| formula | space group | functional | nearest neighbours (Ti–Ti) [Å] |
|---|---|---|---|
| alpha-Ti | P63/mmc | DFT (r2SCAN) | 2.87 |